DFT results

CaV2O4 in C2221 by r²SCAN+U → rms displacement along one axis at 298 K (Ca) 0.070 Å, rms displacement along one axis at 298 K (V) 0.057 Å, rms displacement along one axis at 298 K (O) 0.068 Å
half-Heusler TaCoSn in F-43m by DFT-r2SCAN → rms displacement along one axis at 298 K (Ta) 0.057 Å, rms displacement along one axis at 298 K (Co) 0.059 Å, rms displacement along one axis at 298 K (Sn) 0.060 Å
RbCrCl3 in C2/c by r²SCAN+U+rVV10 → rms displacement along one axis at 298 K (Rb) 0.188 Å, rms displacement along one axis at 298 K (Cr) 0.138 Å, rms displacement along one axis at 298 K (Cl) 0.155 Å
Co5Ge in Cmmm by DFT-r2SCAN → rms displacement along one axis at 298 K (Co) 0.072 Å, rms displacement along one axis at 298 K (Ge) 0.072 Å
YAg(CO3)2 in C2/c by DFT-r2SCAN → rms displacement along one axis at 298 K (Ag) 0.148 Å, rms displacement along one axis at 298 K (Y) 0.084 Å, rms displacement along one axis at 298 K (C) 0.097 Å, rms displacement along one axis at 298 K (O) 0.125 Å
double perovskite Ca2CrTaO6 by r²SCAN+U → rms displacement along one axis at 298 K (Ca) 0.080 Å, rms displacement along one axis at 298 K (Cr) 0.052 Å, rms displacement along one axis at 298 K (Ta) 0.051 Å, rms displacement along one axis at 298 K (O) 0.076 Å
Sr3MgGe2O8 in C2/c by DFT-r2SCAN → rms displacement along one axis at 298 K (Sr) 0.104 Å, rms displacement along one axis at 298 K (Mg) 0.079 Å, rms displacement along one axis at 298 K (Ge) 0.068 Å, rms displacement along one axis at 298 K (O) 0.109 Å
Ti6Al2C in Fm-3m by DFT-r2SCAN → rms displacement along one axis at 298 K (Ti) 0.083 Å, rms displacement along one axis at 298 K (Al) 0.081 Å, rms displacement along one axis at 298 K (C) 0.080 Å
NiGa2TeO6 in C2/c by r²SCAN+U → rms displacement along one axis at 298 K (Ni) 0.074 Å, rms displacement along one axis at 298 K (Ga) 0.073 Å, rms displacement along one axis at 298 K (Te) 0.069 Å, rms displacement along one axis at 298 K (O) 0.087 Å
EuZrS3 in Pnma by DFT-r2SCAN → rms displacement along one axis at 298 K (Eu) 0.110 Å, rms displacement along one axis at 298 K (Zr) 0.085 Å, rms displacement along one axis at 298 K (S) 0.098 Å
CaBi(BO3)2 in R-3 by DFT-r2SCAN → rms displacement along one axis at 298 K (Ca) 0.083 Å, rms displacement along one axis at 298 K (Bi) 0.071 Å, rms displacement along one axis at 298 K (B) 0.081 Å, rms displacement along one axis at 298 K (O) 0.100 Å
KNaS2O7 in P-1 by DFT-r2SCAN → rms displacement along one axis at 298 K (K) 0.163 Å, rms displacement along one axis at 298 K (Na) 0.162 Å, rms displacement along one axis at 298 K (S) 0.121 Å, rms displacement along one axis at 298 K (O) 0.153 Å
Pd2ZrO6 in P-31m by DFT-r2SCAN → rms displacement along one axis at 298 K (Pd) 0.050 Å, rms displacement along one axis at 298 K (Zr) 0.059 Å, rms displacement along one axis at 298 K (O) 0.072 Å
perovskite KCuF3 in I4/mcm by DFT-r2SCAN → rms displacement along one axis at 298 K (K) 0.124 Å, rms displacement along one axis at 298 K (Cu) 0.084 Å, rms displacement along one axis at 298 K (F) 0.128 Å
Ca2PdF6 in Cmce by DFT-r2SCAN → rms displacement along one axis at 298 K (Ca) 0.083 Å, rms displacement along one axis at 298 K (Pd) 0.078 Å, rms displacement along one axis at 298 K (F) 0.103 Å
lithium gallosilicate bromide sodalite (Li4Ga3Si3O12Br) by DFT-r2SCAN → rms displacement along one axis at 298 K (Li) 0.121 Å, rms displacement along one axis at 298 K (Ga) 0.081 Å, rms displacement along one axis at 298 K (Si) 0.076 Å, rms displacement along one axis at 298 K (O) 0.094 Å, rms displacement along one axis at 298 K (Br) 0.136 Å
SrSn4(PO4)6 in R-3 by DFT-r2SCAN → rms displacement along one axis at 298 K (Sr) 0.158 Å, rms displacement along one axis at 298 K (Sn) 0.067 Å, rms displacement along one axis at 298 K (P) 0.069 Å, rms displacement along one axis at 298 K (O) 0.105 Å
CaPdF6 in P-31c by DFT-r2SCAN → rms displacement along one axis at 298 K (Ca) 0.118 Å, rms displacement along one axis at 298 K (Pd) 0.100 Å, rms displacement along one axis at 298 K (F) 0.144 Å
ErScS3 in Pnma by DFT-r2SCAN → rms displacement along one axis at 298 K (Er) 0.102 Å, rms displacement along one axis at 298 K (Sc) 0.087 Å, rms displacement along one axis at 298 K (S) 0.097 Å
La2FeAlO6 in R-3 by r²SCAN+U → rms displacement along one axis at 298 K (La) 0.071 Å, rms displacement along one axis at 298 K (Fe) 0.060 Å, rms displacement along one axis at 298 K (Al) 0.059 Å, rms displacement along one axis at 298 K (O) 0.087 Å
NaLiBeF4 in Pnma by DFT-r2SCAN → rms displacement along one axis at 298 K (Na) 0.114 Å, rms displacement along one axis at 298 K (Li) 0.143 Å, rms displacement along one axis at 298 K (Be) 0.102 Å, rms displacement along one axis at 298 K (F) 0.115 Å
Ca3BCNCl2 in Pnma by DFT-r2SCAN → rms displacement along one axis at 298 K (Ca) 0.096 Å, rms displacement along one axis at 298 K (B) 0.088 Å, rms displacement along one axis at 298 K (C) 0.094 Å, rms displacement along one axis at 298 K (N) 0.105 Å, rms displacement along one axis at 298 K (Cl) 0.108 Å
YCuMnTe3 in Cmcm by r²SCAN+rVV10 → rms displacement along one axis at 298 K (Y) 0.115 Å, rms displacement along one axis at 298 K (Cu) 0.140 Å, rms displacement along one axis at 298 K (Mn) 0.131 Å, rms displacement along one axis at 298 K (Te) 0.114 Å
Ba2CaO3 in P-3m1 by DFT-r2SCAN → rms displacement along one axis at 298 K (Ba) 0.093 Å, rms displacement along one axis at 298 K (Ca) 0.101 Å, rms displacement along one axis at 298 K (O) 0.107 Å